gamma′-Ni3Al (Pm-3m), +1.6% uniaxial strain along [111]; DFT (r2SCAN); magnetic moment: 0.2 μB/atom; vs experiment: unstrained Ni3Al (L12, Pm-3m): saturation moment per atom 0.0575 μB
BeCdTe2 (No. 8), evaluated at temperature T = 300 K; r2SCAN+rVV10; single-grain lattice thermal conductivity κ_l (a axis, 100 nm grain): 1.9 W m⁻¹ K⁻¹; lattice contribution to the thermal conductivity along b within one grain of size 100 nm: 4.0 W m⁻¹ K⁻¹; intragrain lattice thermal conductivity along c for a grain size of 100 nm: 2.9 W m⁻¹ K⁻¹
NiCoSi2 (No. 4); BLYP (remark: doubtful: the average over energy may be far from the value at the Fermi level itself, and can even change the other way); density of states N(E) averaged over approximately E_F ± 0.2 eV: 0.402 states/eV per atom
AuRhSb4 (No. 14); DFT (r2SCAN); optical absorption per unit volume of a small spherical particle in water between 400 and 700 nm: 9.8 μm²/μm³; optical absorption per unit volume of a small spherical particle in water between 700 and 1350 nm: 2.5 μm²/μm³
Al2RhTi3N (No. 227); DFT (r2SCAN); electric field gradient V_zz at Al: 0.31 ×10²¹ V/m²; Al quadrupolar asymmetry parameter η_Q: 0.00; Al quadrupolar coupling constant C_Q (absolute value): 1.10 MHz; frequency of the uppermost Al NQR line: 0.331 MHz; electric field gradient V_zz at N: -0.44 ×10²¹ V/m²; N quadrupolar asymmetry parameter η_Q: 0.00
Al3MgSc4 (No. 123); DFT (r2SCAN); K_0: 74 GPa
MgGa2SiN4 (I-42m), N vacancy; r2SCAN with HSE06 band edges; number of unpaired spins in charge state +3: 0.00; number of unpaired spins in charge state +2: 1; number of unpaired spins in charge state +1: 0.00; number of unpaired spins in charge state 0: 1; number of unpaired spins in charge state -1: 0.00
AuLaOTe (No. 67); DFT (r2SCAN); average longitudinal optical (LO) phonon energy: 33 meV
Bi3CaO6 (No. 148); DFT (r2SCAN); electric field gradient V_zz at Bi: 25.5 ×10²¹ V/m²; Bi quadrupolar asymmetry parameter η_Q: 0.31; Bi quadrupolar coupling constant C_Q (absolute value): 261 MHz; frequency of the uppermost Bi NQR line: 43.1 MHz
CrInLa3S7 (No. 1), evaluated at temperature T = 300 K; DFT (r2SCAN); Λ_median of heat-carrying phonons: 18 nm; median velocity of the phonons responsible for heat conduction: 2.1 km s⁻¹; median relaxation time of heat-carrying phonons: 8.7 ps
AlNi4Si3 (No. 146); DFT (r2SCAN); mean atoms-in-molecules (AIM) charge on Ni: -0.68 e; mean atoms-in-molecules (AIM) charge on Al: 2.11 e; mean atoms-in-molecules (AIM) charge on Si: 0.21 e
alpha-elemental chromium; rVV10; lattice parameter a: 2.870 Å; vs experiment: a = 2.885 Å (α, cI2, 298 K)
ZrPdBi2O6 (No. 5), zirconium-on-palladium antisite, defect formation energy minimized over growth conditions; r2SCAN with HSE06 band edges (remark: further charges may be stable); charge-state +2 formation energy (E_F at the VB maximum): -0.83 eV; charge-state +1 formation energy (E_F at the VB maximum): 0.93 eV
SrCaGe3 (Cmcm); DFT (r2SCAN); mean atoms-in-molecules (AIM) charge on Sr: 1.39 e; mean atoms-in-molecules (AIM) charge on Ca: 1.36 e; mean atoms-in-molecules (AIM) charge on Ge: -0.92 e
CaY2HfN4 (P2/m); DFT (r2SCAN); ε_2 at 0.5 eV excluding the intraband (Drude) term: 0.50; ε_2 at 0.75 eV excluding the intraband (Drude) term: 0.37; ε_2 at 1 eV excluding the intraband (Drude) term: 1.6; ε_2 at 1.25 eV excluding the intraband (Drude) term: 4.6; ε_2 at 1.5 eV excluding the intraband (Drude) term: 6.0; ε_2 at 2 eV excluding the intraband (Drude) term: 5.7
ullmannite-type IrSbSe (P213), Ir vacancy, in the growth that favours it most; r2SCAN with HSE06 band edges (remark: further charges may be stable); charge-state +1 formation energy (E_F at the VB maximum): 1.72 eV; charge-state 0 formation energy (E_F at the VB maximum): 2.37 eV; charge-state -1 formation energy (E_F at the VB maximum): 3.31 eV; charge-state -2 formation energy (E_F at the VB maximum): 4.39 eV; charge-state -3 formation energy (E_F at the VB maximum): 5.74 eV
Rb3Ho2BiS6 (C2/m); r2SCAN+rVV10; S 3p orbital occupancy per atom: 4.9; DOS-weighted average of E − E_VBM over occupied S 3p states: -1.57 eV
ZnCuRuSr (No. 160); PET-OMat-S (machine-learned potential); volume per atom: 21 Å³ per atom
YSiTe3 (No. 162), 2D form, 1 layer thick; MACE-MPA-0+D3(BJ) (machine-learned potential); cleaving energy: 0.4 J/m2
scandium sesquiselenide (No. 166), 2D form, 1 layer thick; HSE06+D3; cleaving energy: 0.2 J/m2
Pd12Ti3Mg (No. 123); DFT (r2SCAN); λ at the reflectance dip: 490 nm; reflectance at the dip minimum: 57 %
ZnHg4Te5 (No. 160); r2SCAN+rVV10; volume per atom: 33 Å³ per atom
Cu6La6O17 (No. 12); DFT (r2SCAN); plasma frequency: 2.41 eV; Fermi velocity v_F (rms): 4.85 ×10⁵ m/s; interconnect figure of merit ρλ: 43.4 ×10⁻¹⁶ Ω m²; minimum plasma energy ħω_p: 0.07 eV; ω_p,max: 3.84 eV; product of resistivity and electron mean free path along the most favourable axis: 18.1 ×10⁻¹⁶ Ω m²
Ga3Sr2Ba2 (No. 12); DFT (r2SCAN); PDOS(E_F) of barium 5d orbitals per eV per atom of Ba: 0.55; PDOS(E_F) of strontium 4d orbitals per eV per atom of Sr: 0.58; PDOS(E_F) of gallium 4s orbitals per eV per atom of Ga: 0.033; PDOS(E_F) of gallium 4p orbitals per eV per atom of Ga: 0.67